First-principles data

Task: estimate the r²SCAN+rVV10 result for Mg3SnTe4 (P2/c).
Answer: electron mass 3° off the [10−1] direction 0.18 mₑ, me* along b 0.38 mₑ and electron mass 3° off the [101] direction 0.43 mₑ

Task: estimate the r²SCAN+rVV10 result for Cs2PbCl2F2 (I4/mmm).
Answer: principal EFG component Vzz at the Cs site 1.31 ×10²¹ V/m², asymmetry parameter η of the Cs EFG tensor 0.00, unsigned quadrupole coupling constant (QCC) of Cs 0.108 MHz, highest pure quadrupole resonance frequency of cesium 0.023 MHz, principal EFG component Vzz at the Pb site -7.26 ×10²¹ V/m² and asymmetry parameter η of the Pb EFG tensor 0.00